Formula; Space group; Method; Result
MnCoPt6; P4mm; PBEsol; "unit cell volume 114.4 Å³; number of formula units Z 1; volume per atom 14.30 Å³"
Cu2Co2Pd12S7; P-43m; r2SCAN; conventional cell volume (Z = 2) 698.7 Å³
Rb2PBr5; I4mm; PBEsol; volume of the unit cell (Z = 2) 550.5 Å³
Y3LuSc2O9; P3m1; MACE-MPA-0 (machine-learned potential); "volume of the conventional unit cell 192.4 Å³; number of formula units Z 1"
RbLiPbO3; P21/m; r2SCAN+rVV10; volume of the unit cell (Z = 2) 188.2 Å³
PbZrO2Se; P4/mmm; PW91; "unit cell volume 96.45 Å³; number of atoms in the cell 5"
RuPdNi2Si2; P4mm; WC; unit cell volume (Z = 1) 73.52 Å³
C3H10Cl2N2O4; P-1; HSE06+D3(BJ); "cell volume V 410.1 Å³; number of formula units Z 2; volume per atom 9.764 Å³"
Pd2Ni2GeSi; P4mm; HSE06; "unit-cell volume 77.54 Å³; number of atoms in the cell 6"
ZrTi3W2Si4; Amm2; PET-OMAD-S (machine-learned potential); unit-cell volume (20 atoms) 299.7 Å³
BeWN2; P6_3/mmc; r2SCAN; cell volume V (Z = 2) 66.80 Å³
SrRh2Sn2; Fmmm; r2SCAN; volume of the conventional unit cell (20 atoms) 453.7 Å³